First-principles data

## Hg2Rb3Br5Cl2 (No. 139)
DFT-HSE06 results
theoretical band-gap energy: 0.77 eV